Calculated properties

monoclinic Mg5Zn (Cm, #8) was studied in DFT-r2SCAN, where its intensity reflection coefficient at 450 nm equals 91 %, its intensity reflection coefficient at 550 nm equals 90 %, its intensity reflection coefficient at 633 nm equals 90 % and its intensity reflection coefficient at 650 nm equals 89 %.

Within DFT-r2SCAN, hexagonal V2SiC (P63/mmc, #194) is found to have an intensity reflection coefficient at 450 nm of 44 %, an intensity reflection coefficient at 550 nm of 49 %, an intensity reflection coefficient at 633 nm of 52 % and an intensity reflection coefficient at 650 nm of 54 %.

orthorhombic Y3Au4Zn4 (Immm, #71) was studied in DFT-r2SCAN, where its intensity reflection coefficient at 450 nm equals 49 %, its intensity reflection coefficient at 550 nm equals 62 %, its intensity reflection coefficient at 633 nm equals 68 % and its intensity reflection coefficient at 650 nm equals 68 %.

Within DFT-r2SCAN, Ca2NiPd3Ge4 (P-4m2) is found to have an intensity reflection coefficient at 450 nm of 50 %, an intensity reflection coefficient at 550 nm of 60 %, an intensity reflection coefficient at 633 nm of 68 % and an intensity reflection coefficient at 650 nm of 69 %.